First-principles data

r²SCAN+D4 gives β-GaSe [P63/mmc] a shear modulus of 19 GPa and a Young's modulus of elasticity of 47 GPa. r²SCAN predicts that monoclinic Sn3GeO5 [P2_1] has a mean vibrational wavenumber of the Sn sublattice of 121 cm-1, a mean vibrational wavenumber of the Ge sublattice of 287 cm-1 and a mean vibrational wavenumber of the O sublattice of 400 cm-1. r²SCAN+rVV10 gives triclinic C30H22Co2N4O10 [P-1] a logarithmic volume derivative of the magnetic moment of 0.05 and a bulk modulus (K) of 18.1 GPa. r²SCAN predicts that monoclinic Nb2PdS5 [C2/m] has an interband imaginary permittivity ε″ at 3 eV of 10 and an interband imaginary permittivity ε″ at 5 eV of 11. r²SCAN gives cubic PtGaSb [F-43m] a shortest Pt–Ga distance of 2.71 Å and a shortest Pt–Sb distance of 2.71 Å. PBE0 predicts that the point defect V_In^× (site 3 of 5) in trigonal In5GaP6 [P3m1] (36-atom cell) (remark: doubtful: the moment doesn't fit the electron count, so bands are partly filled on this k-mesh) has a calculated occupied-unoccupied gap of 0.000 eV, a net spin magnetisation per cell of 1.5 Bohr magnetons and a largest atomic spin magnetic moment of 0.361 Bohr magnetons. HISS predicts that cubic dimagnesium carbide (Mg2C) [Fm-3m] has a calculated electronic band gap at the HISS level of 1.74 eV and a calculated difference between the lowest direct and fundamental band gaps (E_dir − Eg) in HISS of 1.12 eV. r²SCAN with HSE06 band edges predicts that the point defect Mg_Y in hexagonal YZn3N3 [P6_3/mmc] (in equilibrium with the phases into which the crystal would decompose) has a formation energy with the Fermi level at midgap of 0.32 eV. Boltzmann equation in r²SCAN, with Ag's mass set to 23 predicts that Ba4Y3AgAl4O15 [P3m1] (temperature: 300, mass of: Ag, mass: 23.0) has a relative coherence contribution to the lattice thermal conductivity at 300 K (BTE, r2SCAN, one element's mass changed) of 53.52 %, a four-phonon scattering fraction for heat-carrying modes at 300 K from the Boltzmann transport equation with r2SCAN and an altered atomic mass for one element of 13.3 %, a κ-weighted median phonon MFP at 300 K with mass substitution on one element (Boltzmann transport, r2SCAN meta-GGA) of 10.7 nm, a lattice thermal conductivity along the a axis at 300 K from the Boltzmann transport equation in r2SCAN with the atomic mass of one element changed of 1.08 W m⁻¹ K⁻¹, a b-axis lattice thermal conductivity at 300 K (BTE, r2SCAN) with the atomic mass of one element changed of 1.08 W m⁻¹ K⁻¹ and a c-axis lattice thermal conductivity at 300 K from the Boltzmann transport equation in r2SCAN with the atomic mass of one element altered of 1.55 W m⁻¹ K⁻¹. r²SCAN predicts that hexagonal ScAlCO [P6_3mc] has a static k value of 19. r²SCAN predicts that La3ScIn4 [P4/mmm] has a small-sphere absorption in water over the 400–700 nm range of 18 μm²/μm³ and a small-sphere absorption in water over the 700–1350 nm range of 4.8 μm²/μm³. r²SCAN with HSE06 band edges predicts that the point defect Si_Sb in tetragonal double perovskite Sr2GaSbO6 (in the growth that favours it most) (remark: further charges may be stable) has a formation energy at the VBM for charge state 0 of 3.16 eV and a formation energy at the VBM for charge state -1 of 4.56 eV. r²SCAN+rVV10 gives monoclinic NaTl2USe4 [P2/m] a conduction-band effective mass along b of 2.6 m_e, an electron mass 3° off the c-axis of 4.3 m_e and an electron eff. mass (3° off the (100) normal) of 28 m_e. r²SCAN gives the rhombohedral GaAlAsP (11-20) surface [R3m] (top layer GaAlAsP, then GaAlAsP) a surface formation energy of 0.8 J/m^2. r²SCAN with HSE06 band edges predicts that the point defect F_Se in pyrite-type iron diselenide (in the growth that favours it most) has a formation energy with the Fermi level at midgap of 2.00 eV. r²SCAN and HSE06 gives Na5CoO2S [P4/mmm] a static k value of 10.